First-principles data

| crystal | space group | case | functional | Em (H_i, 3D, HSE06) [eV] |
|---|---|---|---|---|
| Na3In2V3O12 (sodium indium vanadium oxide) | Ia-3d | ion: H, by: interstitial, directions: 3 | a search for hops corrected in HSE06 (with a learned potential, which alone relaxed some or all structures) | 0.73 |